compound, symmetry, functional, energy above hull [meV/atom], cohesive energy [eV/atom], states at Fermi level [per eV per atom], unenhanced Sommerfeld coefficient [mJ/(mol K²)], density [g/cm³]
orthorhombic Y3Se2S, Immm, r2SCAN, 14, 5.49, 0.45, 6.36, 5.50